Simulation summary

r2SCAN+U predicts that AlCr₂WO₈ in Imm2 (remark: the magnetic order is undecided) has a total magnetic moment of 5.00 μB/formula unit.
r2SCAN predicts that Ag₂In₂GeS₆ in Cc has a total magnetic moment of 0.00 μB per formula unit.
r2SCAN gives Sr₂VCl₆ in P321 (remark: the magnetic order is undecided) a net moment of 1.00 μB/formula unit.
r2SCAN+rVV10 gives ZrV₂Se₄Te₂ in P3m1 (remark: another spin order may be lower) a magnetic moment per formula unit of 2.27 μB.
r2SCAN predicts that Ni₁₁Be₇P₂ in C2/m has a magnetic moment of 0.00 μB/formula unit.
HSE06 predicts that Ag₂CeYSe₄ in C2/m (remark: another spin order may be lower) has a magnetic moment per formula unit of 1.00 μB.
r2SCAN gives TaCrP in Pnma a total spin moment per formula unit of 1.81 μB.
PBEsol+SOC gives WCo2Al in Fm-3m a total magnetization per formula unit of 1.80 μ_B.
r2SCAN predicts that Heusler Co₂FeSn in Fm3̄m has a net magnetic moment of 6.0 μB/formula unit.
r2SCAN predicts that AgAl in P4/nmm has a magnetic moment of 0.00 μB/formula unit.
r2SCAN gives Zn₃Al₂S₆ in Cm a net moment of 0.00 μB/formula unit.
r2SCAN gives ThMnAl in Imma a magnetic moment of 0.00 μB/formula unit.
r2SCAN+U predicts that FeCrV2O8 in C2/m has a total spin moment of 0.00 μB/formula unit.
r2SCAN predicts that PdGa₂O₃ in P2₁ (remark: the magnetic order is undecided) has a total magnetic moment of 0.4 μB per formula unit.
r2SCAN gives Y₆MoO₁₂ in R3̄ a magnetic moment of 0.00 μB per formula unit.
r2SCAN+D3(BJ) predicts that FeNb2S6 in Cc (remark: another spin order may be lower) has a magnetic moment of 0.56 μB/formula unit.
r2SCAN+rVV10 predicts that NaBiTc₂O₆ in R3 has a total spin moment of 0.00 μB per formula unit.
r2SCAN gives Sc₂Hf₃ in Cmcm a net magnetic moment of 0.00 μB per formula unit.
HSEsol predicts that D019 Co₃Pt in P6₃/mmc has a total magnetization per formula unit of 6.28 μ_B.
r2SCAN+U predicts that Cu₂Cd₃O₅ in C2/c (remark: the magnetic order is undecided) has a total magnetic moment per formula unit of 2.0 μB.
r2SCAN predicts that NaFeAs₂O₆ in R3 (remark: not the ground state) has a magnetic moment per formula unit of 5.0 μB.
r2SCAN+rVV10 gives Mn₃Po₂Te in Pmmn a total moment μ_tot of 0.00 μB per formula unit.
r2SCAN gives PbV2O6 in C2/m a total magnetic moment per formula unit of 0.00 μB.
r2SCAN gives YMgSi in I4/mmm a total spin moment of 0.00 μB/formula unit.